DFT results

| Formula | Space group | Theory | Energy above the convex hull [meV atom⁻¹] | Cohesive energy [eV/atom] | ρ_calc [g/cm3] |
|---|---|---|---|---|---|
| triclinic C₁₁H₁₇Br₂N₃Zn | P1̄ | r²SCAN+rVV10 | 161 | 4.40 | 2.03 |